Computed values

Rh2GeSb in Pmc2_1, No. 26 was studied in r2SCAN, where its states at Fermi level with spin-orbit coupling equals 0.15 per eV per atom.